DFT results

We ran r2SCAN+rVV10 on monoclinic Ac3ONSe2 (space group C2/m) and found that its energy above the hull (EAH) is 19 meV atom⁻¹, its cohesive energy is 6.04 eV atom⁻¹, its theoretical density is 7.87 g/cm3 and its ΔE_f with SOC is -2.528 eV atom⁻¹. When trigonal TlKS (space group P3m1) is calculated with HSE06, the E_form is -0.75 eV atom⁻¹. Experiment gives PtO2 (α, P-3m1) a highest zone-centre phonon of 560 cm⁻¹ (Eg, highest of Raman-active modes only, Raman scattering). When rhombohedral platinum dioxide (space group R-3m) is calculated with HSE06+D3 (remark: without LO-TO splitting), the highest phonon wavenumber at q = 0 (without LO–TO splitting) is 607 1/cm. When orthorhombic Pd5Ba2Ge4 (space group Cmce) is calculated with r²SCAN, the reflectance at a wavelength of 450 nm is 39 %, the reflectance at a wavelength of 550 nm is 43 %, the reflectance at a wavelength of 633 nm is 48 % and the reflectance at a wavelength of 650 nm is 49 %. When monoclinic AsSe2 (space group C2) is calculated with vdW-DF-cx, the magnetic moment is 0.00 μB/atom. When tetragonal Pd3Mg2Sc3 (space group P4mm) (spin-orbit: if heavy) is calculated with r²SCAN, the α²F-weighted log-average phonon energy from r2SCAN, including any correction for SOC is 13.7 meV and the electron–phonon coupling constant times mean square phonon energy (r2SCAN, including any spin–orbit correction) is 94 meV². We ran r²SCAN on orthorhombic ordered YAs0.25P0.5Sb0.25 (space group Cmmm) and found that its E_form is -1.70 eV atom⁻¹. We ran PBEsol on MgCdIn (space group F-43m) and found that its mean atomic volume is 24.5 Å3/atom.